Computed values

We ran r²SCAN with HSE06 band edges on Mg on Pr's site in Pr4Ga2O9 [P21/c] (site 4e at 0.17 0.62 0.57, in the growth that favours it most) and found that its formation energy with Fermi level in mid gap is 1.39 eV.
When Ti₂AgZnGa₂ [P6̄m2] (at 12 GPa) is calculated with r²SCAN+SOC, the density of states within about 0.2 eV of the Fermi level is 0.557 states/eV per atom.
We ran r²SCAN on Ag₂CdGeO₃Se [Cm] and found that its volume is 16.9 Å³/atom.
We ran r²SCAN on SrCu₄Al₂ [I4/mcm] and found that its states at the Fermi level per eV per atom of its element (Sr 4d) is 0.55, its states at the Fermi level per eV per atom of its element (Cu 3d) is 0.12 and its states at the Fermi level per eV per atom of its element (Al 3p) is 0.63.
We ran r²SCAN+rVV10 on Sr₂CaP₄ [Fdd2] and found that its electrons per atom (filled shells, P 3p) is 4.2 and its band centre from the valence band top (filled shells, P 3p) is -2.43 eV.
We ran r²SCAN+D3(BJ) on a sheet of ScBiSb2Se6 [Cm] (2 layers) and found that its cleavage energy is 0.35 J/m2.
We ran PBEsol on CaIr₂SiP [I4mm] and found that its elastic constant C33 is 254.1 GPa, its elastic constant C44 is 89.55 GPa, its Drude plasma energy (mean over directions) is 3.956 eV, its Drude plasma energy (in the basal plane) is 3.646 eV, its Drude plasma energy (along c) is 4.512 eV and its resistivity times mean free path, ρλ (mean over directions) is 18.94 10⁻¹⁶ Ω m².
When CaIn₂TiO₆ [R3] is calculated with r²SCAN, the largest shear thickness coupling k2 is 5.9 %, the largest clamped film e31f is 1.15 C/m² and the largest harvesting figure is 8.7 GPa.
We ran r²SCAN on TiSiO₄ [Cmmm] (remark: doubtful: two programs disagree under PBEsol) and found that its static dielectric constant is 61.9. When Ti0.5Si0.5O2 (alloy) is measured, the static permittivity is 23 (sol-gel film calcined at 600 C, 0.5 kHz to 13 MHz, approximate).
We ran r²SCAN+rVV10 shifted to the HSE06 gap on La4N2S3 [C2/m] and found that its calculated onset above band gap is 0.70 eV, its onset of direct absorption at 10 per μm is 3.28 eV, its direct absorption at 589 nm is 0.00 per μm and its efficiency of an ideal solar cell 0.5 μm thick by direct absorption is 8.4 %.
We ran r²SCAN+U on MnSb3(PO4)6 [P1] and found that its shear modulus is 39.6 GPa, its Young's modulus is 100 GPa, its Poisson ratio is 0.27, its density is 3.71 g/cm³, its hydrostatic bulk modulus is 71.6 GPa and its universal anisotropy index is 0.69.
When Ca2Sn3 [Cmce] is calculated with r²SCAN, the volume is 29.6 Å³/atom.
We ran r²SCAN on CaCuO2 [Cmcm] (at 600 K) and found that its lattice thermal conductivity within one 100 nm grain (a) is 2.3 W/(m K), its lattice thermal conductivity within one 100 nm grain (b) is 2.8 W/(m K) and its lattice thermal conductivity within one 100 nm grain (c) is 4.3 W/(m K).
When CdHf(BO₃)₂ [R3̄] is calculated with r²SCAN, the field gradient Vzz (B) is 2.74 ×10²¹ V/m², the field gradient's asymmetry (B) is 0.00, the quadrupole coupling size (B) is 2.69 MHz, the highest NQR line (B) is 1.35 MHz, the field gradient Vzz (O) is -5.98 ×10²¹ V/m² and the field gradient's asymmetry (O) is 0.76.
When LiTlCuF6 [P-31c] is calculated with r²SCAN, the electron mass (in the ab plane) is 6.6 m_e and the electron mass (along c) is 16 m_e.
When Pd₅Hg [C2/m] is calculated with PET-OMat-S (machine-learned potential), the volume is 16.2 Å³/atom.